{"formula": "TiGeVO6", "sg": "Pna21, #33", "xc": "r2SCAN+U with the gap of HSE06, with independent particles", "film k at 193 nm": 1.26, "n_film(193 nm)": 2.28}
{"formula": "Ba6Sr3CaGe4N12", "sg": "P1", "xc": "r2SCAN with the gap of HSE06, with independent particles", "film k at 193 nm": 1.20, "n_film(193 nm)": 2.23}
{"formula": "cubic cadmium fluoride", "xc": "r2SCAN with the gap of HSE06, with independent particles", "film k at 193 nm": 0.13, "n_film(193 nm)": 1.87}
{"formula": "BaRe4Si4", "sg": "I4/m", "xc": "r2SCAN, with independent particles", "film k at 193 nm": 2.12, "n_film(193 nm)": 1.86, "layer thickness d (OD = 3, λ = 193 nm) [nm]": 50}